Computed values

monoclinic disilver carbonate by GGA-PBEsol (remark: doubtful: it relaxed to a cell whose proportions differ from the given one's by over 8%) → directional harmonic mean hole mass ⟨1/m_h*⟩⁻¹ 1.064 m₀
Sr5In4 in C2/m by r²SCAN → In 5s orbital occupancy per atom 1.5, In 5s-band center vs. E_F (occupied states) -5.12 eV, In 5p orbital occupancy per atom 3.0, In 5p-band center vs. E_F (occupied states) -1.14 eV
La4As2SeS in Imma by r2SCAN+rVV10 → imaginary dielectric function ε_2 (interband only) at 0.5 eV 2.3, imaginary dielectric function ε_2 (interband only) at 0.75 eV 0.75, imaginary dielectric function ε_2 (interband only) at 1 eV 0.34, imaginary dielectric function ε_2 (interband only) at 1.25 eV 0.23, imaginary dielectric function ε_2 (interband only) at 1.5 eV 0.24, imaginary dielectric function ε_2 (interband only) at 2 eV 1.1
MgGe3O6 in P312, temperature: 300, mass of: Mg, mass: 112.0 by Boltzmann equation in r2SCAN, with Mg's mass set to 112 → off-diagonal share of the phonon thermal conductivity at 300 K from r2SCAN Boltzmann transport with one atomic species assigned a different mass 0.64 %, r2SCAN BTE 4ph share of heat-carrying phonon scattering at T = 300 K with mass substitution on one element 2.7 %, phonon mean free path at 50% cumulative lattice thermal conductivity at 300 K (BTE, r2SCAN, one element's mass changed) 227.5 nm, lattice thermal conductivity along the a axis at 300 K from the Boltzmann transport equation in r2SCAN with the atomic mass of one element changed 27.62 W/mK, r2SCAN lattice thermal conductivity κ_lat in the b direction at 300 K from the Boltzmann transport equation with one element's mass altered 27.62 W/mK, c-axis lattice thermal conductivity at 300 K from the Boltzmann transport equation in r2SCAN with the atomic mass of one element altered 17.70 W/mK
K2ReF8 (potassium octafluororhenate(VI)) in Pnma by r²SCAN → effective density of states in the valence band at 300 K 1.5e+21 cm^-3, valence-band separation E_v1 − E_v2 within the VBM spin channel 0.00 eV, E_VBM − E_VBM(opposite spin) 2.14 eV
CsCl-type TmCd in Pm-3m by r2SCAN+rVV10 → longitudinal sound velocity 3.45 km/s, shear-wave speed 1.88 km/s, Debye temp. 210 K
Cs4I3F in Pm-3m by DFT-LDA (remark: doubtful: the cell and its end members may not have kept one structure) → enthalpy of mixing ΔH_mix from the Fm-3m end members CsF and CsI 161.9 meV/atom
FeAl4 in Im-3m by r²SCAN → K_0 92 GPa